First-principles data

Q: What does r2SCAN+U give for alpha1-Cr2P2O7 (space group C2/c)?
A: The E<sub>hull</sub> is 39 meV atom⁻¹ and the calculated density is 3.52 g/cm3.

Task: estimate the r2SCAN result for monoclinic Na<sub>3</sub>ScNp<sub>2</sub>S<sub>6</sub> (space group C2/m).
Answer: E<sub>hull</sub> 13 meV atom⁻¹, E<sub>coh</sub> 4.75 eV per atom, calculated density 4.74 g/cm3 and E<sub>form</sub> (SOC) -1.887 eV per atom

Q: What does r2SCAN+U give for trigonal Ba<sub>3</sub>LaPu<sub>2</sub>O<sub>9</sub> (space group P3m1)?
A: The E<sub>hull</sub> is 61 meV atom⁻¹ and the calculated density is 7.37 g/cm3.

Task: estimate the r2SCAN result for cubic K<sub>2</sub>GaNpO<sub>6</sub> (space group Fm-3m).
Answer: E<sub>hull</sub> 81 meV atom⁻¹, E<sub>coh</sub> 4.94 eV per atom, calculated density 6.12 g/cm3 and E<sub>form</sub> (SOC) -2.387 eV per atom

Task: estimate the r2SCAN result for trigonal Sr<sub>2</sub>(CN<sub>2</sub>)F<sub>2</sub> (space group P-3m1).
Answer: E<sub>hull</sub> 7 meV atom⁻¹, E<sub>coh</sub> 5.59 eV per atom and calculated density 3.57 g/cm3

Q: What does r2SCAN give for tetragonal BaEuCu<sub>2</sub>S<sub>2</sub>F<sub>2</sub> (space group P4mm)?
A: The E<sub>hull</sub> is 47 meV atom⁻¹, the E<sub>coh</sub> is 4.72 eV per atom and the calculated density is 6.10 g/cm3.

Q: What does r2SCAN+rVV10 give for monoclinic BaGa<sub>2</sub>I<sub>8</sub> (space group C2/m)?
A: The E<sub>hull</sub> is 38 meV atom⁻¹, the E<sub>coh</sub> is 2.75 eV per atom, the calculated density is 4.48 g/cm3 and the E<sub>form</sub> (SOC) is -0.926 eV per atom.

Task: estimate the r2SCAN+U result for ScNpMoO6 (space group P42nm).
Answer: E<sub>hull</sub> 134 meV atom⁻¹ and calculated density 6.86 g/cm3

Q: What does r2SCAN+rVV10 give for orthorhombic PbVO<sub>3</sub>Cl (space group Pnma)?
A: The E<sub>hull</sub> is 0.0 meV atom⁻¹, the E<sub>coh</sub> is 5.12 eV per atom, the calculated density is 6.08 g/cm3 and the E<sub>form</sub> (SOC) is -2.080 eV per atom.

Q: What does r2SCAN give for tetragonal SrPd<sub>2</sub>S<sub>3</sub> (space group P4<sub>1</sub>2<sub>1</sub>2)?
A: The E<sub>hull</sub> is 97 meV atom⁻¹, the E<sub>coh</sub> is 4.18 eV per atom and the calculated density is 4.76 g/cm3.

Q: What does r2SCAN+U give for monoclinic Li<sub>4</sub>MnCr<sub>3</sub>(PO<sub>4</sub>)<sub>4</sub> (space group Pm)?
A: The E<sub>hull</sub> is 35 meV atom⁻¹ and the calculated density is 3.44 g/cm3.

Task: estimate the r2SCAN+rVV10 result for RbSbS6 (space group P21/c).
Answer: E<sub>hull</sub> 5 meV atom⁻¹, E<sub>coh</sub> 3.19 eV per atom, calculated density 3.02 g/cm3 and E<sub>form</sub> (SOC) -0.430 eV per atom

Q: What does r2SCAN give for triclinic Bi<sub>2</sub>O<sub>2</sub>(SO<sub>3</sub>) (space group P1)?
A: The E<sub>hull</sub> is 102 meV atom⁻¹, the E<sub>coh</sub> is 4.02 eV per atom, the calculated density is 7.58 g/cm3 and the E<sub>form</sub> (SOC) is -1.193 eV per atom.

Q: What does r2SCAN+rVV10 give for C6H14Cl3N2NaO8 (space group P-1)?
A: The E<sub>hull</sub> is 167 meV atom⁻¹, the E<sub>coh</sub> is 4.22 eV per atom and the calculated density is 1.74 g/cm3.

Q: What does r2SCAN+rVV10 give for Tl3Ca2Cl7 (space group Cmmm)?
A: The E<sub>hull</sub> is 81 meV atom⁻¹, the E<sub>coh</sub> is 3.67 eV per atom, the calculated density is 4.47 g/cm3 and the E<sub>form</sub> (SOC) is -1.898 eV per atom.

Task: estimate the r2SCAN+U result for rhombohedral RbCeIn<sub>2</sub>Cl<sub>6</sub> (space group R3).
Answer: E<sub>hull</sub> 54 meV atom⁻¹ and calculated density 3.11 g/cm3

Q: What does r2SCAN+rVV10 give for trigonal RbYZnBr<sub>6</sub> (space group P312)?
A: The E<sub>hull</sub> is 55 meV atom⁻¹, the E<sub>coh</sub> is 3.45 eV per atom and the calculated density is 3.80 g/cm3.

Task: estimate the r2SCAN+rVV10 result for orthorhombic Cs<sub>2</sub>OsO<sub>5</sub> (space group Fmm2).
Answer: E<sub>hull</sub> 32 meV atom⁻¹, E<sub>coh</sub> 4.56 eV per atom, calculated density 4.84 g/cm3 and E<sub>form</sub> (SOC) -1.510 eV per atom

Q: What does r2SCAN give for ScMoO4F (space group C2/m)?
A: The E<sub>hull</sub> is 19 meV atom⁻¹, the E<sub>coh</sub> is 6.08 eV per atom and the calculated density is 3.19 g/cm3.

Task: estimate the r2SCAN result for Na2ZnSiO4 (space group Pc).
Answer: E<sub>hull</sub> 0.0 meV atom⁻¹, E<sub>coh</sub> 4.80 eV per atom and calculated density 3.39 g/cm3
Measurements on it find a density of 3.4 g/cm³ (single crystal).

Task: estimate the r2SCAN+rVV10 result for Cs6Au3H2Cl (space group C2/m).
Answer: E<sub>hull</sub> 75 meV atom⁻¹, E<sub>coh</sub> 2.42 eV per atom, calculated density 4.93 g/cm3 and E<sub>form</sub> (SOC) -0.544 eV per atom

Task: estimate the r2SCAN result for orthorhombic KAmNb<sub>4</sub>O<sub>12</sub> (space group Amm2).
Answer: E<sub>hull</sub> 77 meV atom⁻¹, E<sub>coh</sub> 6.39 eV per atom, calculated density 5.76 g/cm3 and E<sub>form</sub> (SOC) -2.894 eV per atom

Q: What does r2SCAN+rVV10 give for monoclinic C<sub>18</sub>H<sub>8</sub>F<sub>2</sub>S<sub>2</sub> (space group P2<sub>1</sub>/c)?
A: The E<sub>hull</sub> is 198 meV atom⁻¹, the E<sub>coh</sub> is 5.60 eV per atom and the calculated density is 1.71 g/cm3.

Q: What does r2SCAN+rVV10 give for rhombohedral Ba<sub>8</sub>Bi<sub>3</sub>PI<sub>4</sub> (space group R-3m)?
A: The E<sub>hull</sub> is 13 meV atom⁻¹, the E<sub>coh</sub> is 3.78 eV per atom, the calculated density is 5.27 g/cm3 and the E<sub>form</sub> (SOC) is -1.588 eV per atom.